r²SCAN predicts that Rb3CdH5 (I4/mcm, no. 140) ((001) biaxial strain, ε = +1.6%) has a lattice constant a of 8.086 Å, a lattice constant c of 12.01 Å, a density of 3.163 g/cm³, a mean distance to the nearest neighbour of 2.323 Å, a shortest distance from Rb to its first shell of neighbours of 2.898 Å and a longest distance from Rb to its first shell of neighbours of 3.365 Å.

GGA-PBEsol predicts that ordered In0.5Ga0.5As0.75Sb0.25 (P3m1, no. 156) ((0001) biaxial strain, ε = -1%) has a lowest optical phonon at the zone centre (negative if imaginary) of 26.60 cm⁻¹.

r²SCAN gives CaRhGe3 (Cmmm, no. 65) an absorption of a small sphere in water (400 to 700 nm) of 19 μm²/μm³ and an absorption of a small sphere in water (700 to 1350 nm) of 8.1 μm²/μm³.

r²SCAN+rVV10 gives ZrW2S5Se (Cm, no. 8) (at p = 6 GPa) a lattice constant a of 12.79 Å, a lattice constant b of 3.284 Å, a lattice constant c of 8.180 Å, a density of 7.068 g/cm³, a mean distance to the nearest neighbour of 2.435 Å and a shortest distance from Zr to its first shell of neighbours of 2.441 Å.

r²SCAN+rVV10 predicts that Mg(NO3)2·2H2O (P21/c, no. 14) has an elastic constant (C46) of -1.9 GPa.

r²SCAN predicts that Zr2InGa2 (P4/mbm, no. 127) has an electrons per atom (filled shells, Zr 4d) of 3.1, a band centre from the Fermi level (filled shells, Zr 4d) of -2.19 eV, an electrons per atom (filled shells, In 5s) of 0.9, a band centre from the Fermi level (filled shells, In 5s) of -6.96 eV, an electrons per atom (filled shells, In 5p) of 2.2 and a band centre from the Fermi level (filled shells, In 5p) of -3.67 eV.

r²SCAN predicts that Mg5Sn2Ge2 (Cmce, no. 64) has a reflectance (450 nm) of 63 %, a reflectance (550 nm) of 64 %, a reflectance (633 nm) of 64 % and a reflectance (650 nm) of 64 %.

r²SCAN gives K2ZnSb(SH)S3 (P-1, no. 2) an electron Frohlich coupling of 2.50, an electron polaron binding of 69 meV, an electron polaron mass of 1.3 m_e, a hole Frohlich coupling of 3.81, a hole polaron binding of 107 meV and a hole polaron mass of 5.1 m_e.

r²SCAN + spin-orbit coupling predicts that CsCuCdO2 (P2/c, no. 13) has a r2SCAN gap with the coupling of 1.86 eV.

r²SCAN + spin-orbit coupling predicts that Li2PdO2 (Immm, no. 71) has a undoped conductivity over relaxation time (a, 900 K) of 0.0019 ×10¹⁸ per Ω m s, a undoped conductivity over relaxation time (b, 900 K) of 0.00030 ×10¹⁸ per Ω m s and a undoped conductivity over relaxation time (c, 900 K) of 0.0010 ×10¹⁸ per Ω m s.

r²SCAN+rVV10 with HSE06 band edges predicts that P21/c As2S3(010) on F-43m InP(110) has a valence offset (film less substrate) of -1.02 eV and a conduction offset (film less substrate) of 0.304 eV.

r²SCAN predicts that a dilute Cu solute in Mo3Pd2N (P4132) (remark: it replaces Pd; with a chemical potential of -0.17 eV for the replaced atom) has a heat of solution from its element of -0.16 eV.

r²SCAN gives SrIr2Al3 (Cmcm, no. 63) a unscreened plasma energy of free electrons of 3.45 eV, a least unscreened plasma energy over polarisations of 3.32 eV, a lowest plasmon of 16.00 eV, a plasmonic quality −ε1/ε2 at 633 nm of 0.69, a sunlight absorbed by an opaque piece of 42 % and a daylight through a 10 nm film of 45 %.

r²SCAN gives AgBiCu2F8 (I422, no. 97) a shear modulus of 20.3 GPa, a Young's modulus of 56.1 GPa, a Poisson ratio of 0.38, a density of 6.14 g/cm³, a hydrostatic bulk modulus of 75.7 GPa and a universal anisotropy index of 0.65.

r²SCAN predicts that Ni3Ge (Pmmn, no. 59) has a unscreened plasma energy of free electrons of 4.64 eV, a least unscreened plasma energy over polarisations of 4.16 eV, a lowest plasmon of 18.53 eV, a plasmonic quality −ε1/ε2 at 633 nm of 0.34, a sunlight absorbed by an opaque piece of 38 % and a daylight through a 10 nm film of 29 %.

r²SCAN+U shifted to the HSE06 gap gives CoAm2(SO4)2(TeO3)2 (P-1, no. 2) a refractive index at long wavelengths of 1.79, an electronic permittivity of 3.21, a refractive index at 589 nm of 1.82, a birefringence at long wavelengths of 0.077, a birefringence at 589 nm of 0.086 and a Abbe number of 38.

r²SCAN with HSE06 band edges predicts that V(O) in BaBiSbO6 (P-31c, no. 163) (remark: further charges may be stable) has an emission width at 300 K (electron capture at charge +2) of 0.61 eV.

r²SCAN predicts that LaPdIn4Ga2 (P4/mmm, no. 123) (remark: metallic, and in good metals electrons carry most of the heat) has a bulk over shear modulus of 2.29, a longitudinal sound speed of 3.90 km/s, a transverse sound speed of 2.05 km/s, a mean sound speed of 2.29 km/s, a Debye temperature of 241 K and a minimum lattice thermal conductivity of 0.55 W/(m K).

r²SCAN+rVV10 with HSE06 band edges predicts that the F-43m CdSe (110)/I-42d CuInS2 (110) heterointerface has a valence offset (film less substrate) of -0.50 eV and a conduction offset (film less substrate) of -0.29 eV.

r²SCAN+rVV10 predicts that Rb2U2NpS6 (C2/m, no. 12) has an energy of formation of -1.84 eV/atom.

r²SCAN predicts that Sc2TiGa9 (P4/mmm, no. 123) has an interband ε2 (0.5 eV) of 79, an interband ε2 (0.75 eV) of 35, an interband ε2 (1 eV) of 25, an interband ε2 (1.25 eV) of 24, an interband ε2 (1.5 eV) of 27 and an interband ε2 (2 eV) of 36.

r²SCAN+U gives Cs2NaFeF6 (Fm-3m, no. 225) an elastic constant (C11) of 63.1 GPa, an elastic constant (C12) of 32.3 GPa and an elastic constant (C44) of 26.8 GPa.

r²SCAN+rVV10 gives KFe(CO)3(CN)3 (R-3, no. 148) a highest phonon frequency of 2231 cm-1, a mean phonon frequency of 565 cm-1, a Debye temperature of the mean phonon frequency of 1084 K, a widest phonon gap of 1390 cm-1, a zero point energy of 105.0 meV/atom and an isochoric specific heat at 298 K of 0.941 J/(g K).

r²SCAN gives ScMg2Sn2 (Cmcm, no. 63) a reflectance (450 nm) of 65 %, a reflectance (550 nm) of 66 %, a reflectance (633 nm) of 66 % and a reflectance (650 nm) of 65 %.